Calculated properties

Ga₄InMgSe₈ (F-43m)
functional: MACE-MPA-0 (machine-learned potential)
unit cell volume: 1357 Å³
number of atoms in the cell: 56
volume per atom: 24.24 Å³

NaCuVF6 (P42nm)
functional: DFT (r2SCAN)
cell volume V (18 atoms): 217.1 Å³

NbNiPt₁₄ (P4/mmm)
functional: DFT (r2SCAN)
cell volume V (16 atoms): 242.4 Å³
volume per atom: 15.15 Å³

Nb2PdSn2 (Pbcm)
functional: DFT (r2SCAN)
cell volume V (80 atoms): 1566 Å³

CI₂Y₂ (P-3m1)
functional: HSE06+D3
conventional cell volume: 128.0 Å³
number of atoms in the cell: 5
volume per atom: 25.59 Å³

GeInTi₆ (P-6m2)
functional: MACE-MPA-0 (machine-learned potential)
cell volume (Z = 1): 136.5 Å³
volume per atom: 17.06 Å³

Cd₂SeTe (Pmc2₁)
functional: hybrid DFT (HSE06)
unit cell volume (8 atoms): 256.6 Å³

InSb₂Te (P-1)
functional: DFT-PBEsol
unit cell volume: 234.0 Å³
number of atoms in the cell: 8

Cd₃Te₄Zn (P-43m)
functional: PW91
unit-cell volume: 271.2 Å³
number of formula units Z: 1
volume per atom: 33.90 Å³

CdMgO₆Sn₂ (R3)
functional: MACE-MPA-0 (machine-learned potential)
conventional cell volume (hexagonal axes, 30 atoms): 367.3 Å³

GePdSe₃ (C2/m)
functional: vdW-DF-cx
cell volume V: 487.9 Å³
number of atoms in the cell: 20

Pb2Sn2Se2STe (Pmmm)
functional: optB86b-vdW
unit-cell volume: 229.3 Å³
number of formula units Z: 1
volume per atom: 28.66 Å³

Cu₂MgSeSiTe₃ (Cm)
functional: hybrid DFT (HSE06)
unit cell volume: 423.9 Å³
number of atoms in the cell: 16
volume per atom: 26.49 Å³

Mn₂O₇Sr₄ (C2/m)
functional: DFT (r2SCAN)
unit cell volume: 361.7 Å³
number of formula units Z: 2

B₂GaN₂Sb (P3m1)
functional: DFT-PBEsol
cell volume V (Z = 1): 69.86 Å³

Mo7MnC4 (P1)
functional: DFT (r2SCAN)
unit cell volume: 147.1 Å³
number of formula units Z: 1
volume per atom: 12.26 Å³

CuCr2S4 (Fd-3m)
functional: DFT (r2SCAN)
cell volume: 950.9 Å³
number of formula units Z: 8
volume per atom: 16.98 Å³

antiperovskite BPbSc₃
functional: DFT (r2SCAN)
cell volume V (Z = 1): 102.0 Å³

gamma′-Fe₄N (Pm-3m)
functional: MS-B86bl
unit-cell volume (Z = 1): 54.49 Å³

Hf₂N₂Se (P-3m1)
functional: DFT (r2SCAN)
conventional cell volume: 74.87 Å³
number of formula units Z: 1

LaO₄Ta (P-4m2)
functional: PW91
volume of the unit cell: 76.59 Å³
number of formula units Z: 1

SiSn (Imm2)
functional: DFT-PBE
conventional cell volume (12 atoms): 333.5 Å³

La₃Mg₄Y (P4/mmm)
functional: hybrid DFT (HSE06)
unit cell volume (8 atoms): 245.0 Å³
volume per atom: 30.63 Å³

CaIr₂ (P6₃/mmc)
functional: DFT (r2SCAN)
unit cell volume (Z = 4): 212.3 Å³
volume per atom: 17.69 Å³

BiS (P-3m1)
functional: vdW-DF-cx
cell volume (Z = 6): 321.6 Å³
volume per atom: 26.80 Å³

LiAgThTe3 (Cmcm)
functional: r²SCAN+rVV10
unit cell volume: 722.2 Å³
number of formula units Z: 4
volume per atom: 30.09 Å³

Al₄Cd₃Mg₄Zn (P-43m)
functional: r²SCAN+SOC
volume of the unit cell (12 atoms): 258.4 Å³

CNb (F-43m)
functional: DFT-PBE
conventional cell volume: 113.5 Å³
number of atoms in the cell: 8

orthorhombic NiSi (Pnma)
functional: SevenNet-l3i5 (machine-learned potential)
volume of the unit cell (Z = 4): 97.53 Å³

MgMnO₆Tl₂ (R-3)
functional: DFT (r2SCAN)
volume of the conventional unit cell (hexagonal axes, 30 atoms): 335.1 Å³
volume per atom: 11.17 Å³

Ag₆CrPd₂ (C2/m)
functional: MACE-MPA-0 (machine-learned potential)
volume of the unit cell: 307.4 Å³
number of formula units Z: 2
volume per atom: 17.08 Å³

MgO₈Rh₄Zn (F-43m)
functional: DFT-PBE
volume of the unit cell: 640.6 Å³
number of atoms in the cell: 56